{"formula": "rhombohedral aluminum sulfide", "sg": "R-3c", "xc": "a thermal average over PBEsol's bands (fitted to HSE06's)", "hole transport effective mass m*σ from HSE06 bands [m_0]": 0.849}